Computed values

Task: estimate the MACE-MPA-0 (machine-learned potential) result for TiRuTe (F-43m).
Answer: unit-cell volume 234.3 Å³ and number of atoms in the cell 12

Task: estimate the r²SCAN+rVV10 result for LiSrBS3 (Pnma).
Answer: unit-cell volume 477.6 Å³ and number of atoms in the cell 24

Q: What does r²SCAN+rVV10 give for LiBiO3 (R-3)?
A: The unit-cell volume (hexagonal axes, 30 atoms) is 365.7 Å³.

Q: What does r²SCAN give for Mg2Cd3Te5 (I-4m2)?
A: The unit-cell volume is 692.5 Å³ and the number of formula units Z is 2.

Task: estimate the MACE-MPA-0 (machine-learned potential) result for MnVO4 (Cmcm) (remark: doubtful: it relaxed to a cell whose proportions differ from the given one's by over 8%).
Answer: unit-cell volume 308.5 Å³ and number of formula units Z 4

Task: estimate the PET-OMat-S (machine-learned potential) result for HfSi4C5 (R3m).
Answer: unit-cell volume (hexagonal axes) 347.5 Å³, number of atoms in the cell 30 and volume per atom 11.58 Å³

Q: What does MACE-MPA-0+D3(BJ) (machine-learned potential) give for LaYO2I2 (Imma)?
A: The unit-cell volume is 593.0 Å³ and the number of formula units Z is 4.

Task: estimate the r²SCAN result for Sc2Ti4O11 (C2/m).
Answer: unit-cell volume (34 atoms) 400.8 Å³ and volume per atom 11.79 Å³

Task: estimate the SevenNet-0 (machine-learned potential) result for Sr2OTe (R-3m).
Answer: unit-cell volume (hexagonal axes, Z = 3) 319.0 Å³

Task: estimate the r²SCAN+U result for CrOF (P2_1/c).
Answer: unit-cell volume (Z = 4) 124.8 Å³ and volume per atom 10.40 Å³

Task: estimate the GGA-PBEsol result for beta-Mg2V2O7.
Answer: unit-cell volume (22 atoms) 265.9 Å³ and volume per atom 12.08 Å³

Task: estimate the r²SCAN result for MgPb2S2Se (Immm).
Answer: unit-cell volume (Z = 2) 294.3 Å³ and volume per atom 24.52 Å³

Task: estimate the r²SCAN result for TaNbZnNi (P4mm).
Answer: unit-cell volume 59.95 Å³ and number of formula units Z 1

Task: estimate the GGA-PBEsol result for LiAuTa2O6 (R3).
Answer: unit-cell volume (hexagonal axes, 30 atoms) 342.4 Å³

Q: What does PW91 give for Hf2TiVO8 (Cm)?
A: The unit-cell volume is 322.9 Å³, the number of formula units Z is 2 and the volume per atom is 13.45 Å³.

Task: estimate the r²SCAN result for Hf3Nb2Ir3 (P63/mcm).
Answer: unit-cell volume 289.0 Å³ and number of atoms in the cell 16